Computed values

With r2SCAN, we obtain for Sr3Mn2ZrO9 (P-3m1) a Weiss temperature of -299 K and a fastest spin-wave speed of 15 km s⁻¹.